Compound & Symmetry & Functional & Result \\
\hline
cobalt palladium silicide (Co3PdSi4) & R3 & MACE-MPA-0 (machine-learned potential) & unit cell volume (hexagonal axes, Z = 3) 276.8 Å³ \\
Zn2CdHg4STe6 & Cm & HSE06 & unit cell volume (28 atoms) 892.5 Å³; volume per atom 31.88 Å³ \\
MgZnGeO4 & Imma & MACE-MPA-0 (machine-learned potential) & unit cell volume (Z = 4) 307.5 Å³ \\
intermetallic PtAuSn6 & R-3 & HSE06 & unit cell volume (hexagonal axes, 24 atoms) 595.7 Å³ \\
intermetallic ScPd2Au & P4/mmm & PET-OMat-S (machine-learned potential) & unit cell volume (4 atoms) 66.49 Å³ \\
orthorhombic CaTiO3 & Pnma & r2SCAN & unit cell volume 222.8 Å³; number of formula units Z 4 \\
AsHf4PSi2Te4 & I-42m & r2SCAN+D3(BJ) & unit cell volume (24 atoms) 537.2 Å³ \\
OS2TeZn4 & P-42m & SevenNet-0 (machine-learned potential) & unit cell volume (Z = 1) 161.4 Å³ \\
C2Fe2Li3Na3O14P2 & P1 & r2SCAN+U & unit cell volume 286.0 Å³; number of atoms in the cell 26 \\
Fe3O3S2Sr2 & Pbam & PBEsol & unit cell volume (Z = 2) 282.9 Å³ \\
magnesium zirconium fluoride (MgZrF6) & Fm-3m & LDA & unit cell volume (Z = 4) 489.2 Å³ \\
BeMg3S2SeTe & Cm & PBEsol & unit cell volume 374.5 Å³; number of formula units Z 2; volume per atom 23.41 Å³ \\
Ti4PdPt3Ge4 & P-43m & PBEsol & unit cell volume (Z = 1) 206.5 Å³; volume per atom 17.20 Å³ \\
GaPTe2 & R-3m & PBEsol & unit cell volume (hexagonal axes, 12 atoms) 285.1 Å³; volume per atom 23.76 Å³ \\
Ca2NCl & P63/mmc & r2SCAN & unit cell volume 152.6 Å³; number of formula units Z 2 \\
intermetallic HfZnAl2 & I4/mmm & r2SCAN & unit cell volume 136.8 Å³; number of atoms in the cell 8 \\
TiAl & Pmma & r2SCAN & unit cell volume 193.6 Å³; number of formula units Z 6 \\
YScO3 & P3m1 & PBEsol & unit cell volume 60.42 Å³; number of formula units Z 1 \\
tantalum titanium nitride (TaTiN2) & P4/mmm & SevenNet-0 (machine-learned potential) & unit cell volume (4 atoms) 41.02 Å³ \\
HfNi3PdSb4Ti2 & Pm & HSE06 & unit cell volume 202.1 Å³; number of formula units Z 1 \\
Zr3TiNi2 & Fmm2 & r2SCAN & unit cell volume (24 atoms) 418.8 Å³ \\
intermetallic TiVMoPt & F-43m & MACE-MPA-0 (machine-learned potential) & unit cell volume (16 atoms) 238.7 Å³ \\
orthorhombic perovskite LaO3Y & - & PBEsol & unit cell volume 298.7 Å³; number of formula units Z 4 \\
titanium tin oxide (TiSnO4) & I-4m2 & HSE06 & unit cell volume (12 atoms) 150.5 Å³ \\